First-principles data

Within r2SCAN, SrCd2Si2 [I4/mmm] (remark: doubtful: it includes the strain energy of another functional's geometry) is found to have a heat of formation of -0.2 eV per atom.

Within r2SCANh, SrLaAgH6 [I4mm] is found to have a total magnetic moment per atom of 0.0 μB per atom.

Within HSE06, on the structure from r2SCAN, Cd(HCO2)2 [Imm2] is found to have an optical dielectric constant ε∞ calculated with HSE06 of 2.45.

ThRh2Si2 [I4/mmm] was studied in rev-vdW-DF2, where its atomic volume equals 17 Å^3/atom.

ordered Mg2Si0.25Ge0.75 [Pm-3m] was studied in PBE (remark: doubtful: it includes the strain energy of another functional's geometry), where its enthalpy of mixing ΔH_mix from the Fm-3m end members Mg2Si and Mg2Ge equals 0.181 meV/atom.

RuMo3N4 [P-6m2] was studied in PBEsol, where its density ρ equals 9.353 g cm⁻³, its average nearest-neighbor distance equals 2.105 angstrom, its cell parameter a equals 2.838 angstrom, its lattice parameter c equals 11.32 angstrom and its mean distance between the ruthenium site and the 6 closest atoms equals 2.244 angstrom.

Within HSE06, InSiS [R-3m] is found to have a calculated energy band gap of 1.9 eV.

Within r2SCAN, RaBa2FeO5 [I4/mcm] is found to have a density ρ of 6.66 g cm⁻³, an E_hull (compound itself excluded from the hull) of -21 meV/atom and an E_coh of 5.19 eV per atom.

Within r2SCAN, IrO2Cl [Cmcm] (remark: the magnetic order is undecided) is found to have a maximum atomic magnetic moment μ_max of 0.09 μB, a spontaneous magnetization of 0.05 T, a Fermi-level spin polarization magnitude of 7 % and a min(E_non-FM) − EFM of 0.0 meV per magnetic atom.

Ti3ZnC [Pm-3m] was studied in PBEsol, where its density ρ equals 5.25 g cm⁻³ and its density of states at the Fermi energy equals 0.61 per eV per atom.

Within PBEsol, NaTi2N3 [Imm2] is found to have a total magnetic moment per atom of 0.0 μB per atom.

A (111) film of Sn (elemental tin) (~8 Å thick, outermost Sn replaced by Ag) was studied in HSE06, where its electron work function equals 4.0 eV.